Calculated properties

CuAuTi2 (No. 99); LDA; conventional cell volume 58.86 Å³; number of atoms in the cell 4
Ga3Al3P4As2 (Pmm2); BLYP; conventional cell volume 277.3 Å³; number of atoms in the cell 12
ZnCoRhO4 (P4122); r²SCAN; conventional cell volume 284.8 Å³; number of formula units Z 4
rock-salt LaTe (Fm-3m); AM05; conventional cell volume 261.9 Å³; number of formula units Z 4